According to r2SCAN+rVV10, Rb4TlBr6 in P4/mnc has an occupied Br 4p band centre relative to E_F of -2.20 eV. According to r2SCAN+rVV10, monoclinic PdSiTe4 in C2/m, #12 has an occupied Te 5p band centre relative to E_F of -3.19 eV. According to r2SCAN+rVV10, ScSbTe in I4/mmm has an occupied Te 5s band centre relative to E_F of -11.18 eV, a Te 5p electron count per atom (filled states) of 4.6 and an occupied Te 5p band centre relative to E_F of -2.82 eV. At the r2SCAN+rVV10 level, Cu2InSnSe4 in I-42m shows an occupied Sn 5s band centre relative to E_F of -7.03 eV, a Sn 5p electron count per atom (filled states) of 1.8, a Se 4p electron count per atom (filled states) of 4.6 and an occupied Se 4p band centre relative to E_F of -4.13 eV. According to r2SCAN+rVV10, orthorhombic Ba2CuZrS5 in Cmc21, #36 has an occupied S 3p band centre relative to E_F of -2.36 eV. At the r2SCAN+rVV10 level, RbAgCmTe3 in Cmcm shows an occupied Cm 5f band center relative to the Fermi level of -2.95 eV, a Te 5s electron count per atom (filled states) of 1.8, an occupied Te 5s band centre relative to E_F of -10.25 eV, a Te 5p electron count per atom (filled states) of 4.6 and an occupied Te 5p band centre relative to E_F of -1.62 eV. According to r2SCAN+rVV10, Y2In3PaTe6 in C2/m has an occupied Pa 5f band centre relative to E_F of -0.69 eV, a Te 5s electron count per atom (filled states) of 1.7, an occupied Te 5s band centre relative to E_F of -11.97 eV, a Te 5p electron count per atom (filled states) of 4.4 and an occupied Te 5p band centre relative to E_F of -3.55 eV. At the r2SCAN+rVV10 level, monoclinic UTe4Cl6 in C2/m, #12 shows an occupied Te 5p band centre relative to E_F of -3.23 eV, a Cl 3p electron count per atom (filled states) of 5.4 and an occupied Cl 3p band centre relative to E_F of -3.21 eV. According to r2SCAN+rVV10, monoclinic Rb2Au2NpTe4 in C2/m, #12 has an occupied Np 5f band centre relative to E_F of -1.13 eV, a Te 5s electron count per atom (filled states) of 1.8, an occupied Te 5s band centre relative to E_F of -10.92 eV, a Te 5p electron count per atom (filled states) of 4.6 and an occupied Te 5p band centre relative to E_F of -2.23 eV. At the r2SCAN+rVV10 level, orthorhombic BaNiNpSe3 in Cmcm, #63 shows an occupied Np 5f band centre relative to E_F of -0.95 eV, a Se 4p electron count per atom (filled states) of 4.8 and an occupied Se 4p band centre relative to E_F of -3.62 eV. At the r2SCAN+rVV10 level, La6SbP2Se3 in C2/m shows an occupied Sb 5p band centre relative to E_F of -2.31 eV, a P 3p electron count per atom (filled states) of 3.8, an occupied P 3p band centre relative to E_F of -2.65 eV, a Se 4p electron count per atom (filled states) of 4.5 and an occupied Se 4p band centre relative to E_F of -4.14 eV. According to r2SCAN+rVV10, monoclinic CaIn6Bi2 in C2/m, #12 has an occupied Bi 6p band centre relative to E_F of -2.41 eV. At the r2SCAN+rVV10 level, monoclinic Tl2InUTe4 in P2/m, #10 shows an occupied Te 5p band centre relative to E_F of -2.55 eV. At the r2SCAN+rVV10 level, orthorhombic Ba2SnTeSe5 in Cmc21, #36 shows an occupied Te 5s band centre relative to E_F of -11.85 eV, a Te 5p electron count per atom (filled states) of 3.6, a Se 4p electron count per atom (filled states) of 4.8 and an occupied Se 4p band centre relative to E_F of -2.65 eV. According to r2SCAN meta-GGA, monoclinic Pt4GaBi5 in C2/m, #12 has an occupied Bi 6s band centre relative to E_F of -10.92 eV, a Bi 6p electron count per atom (filled states) of 3.0 and an occupied Bi 6p band centre relative to E_F of -3.09 eV. At the r2SCAN meta-GGA level, Y4Nb2Al3C3 in C2/c shows an occupied C 2p band centre relative to E_F of -2.83 eV.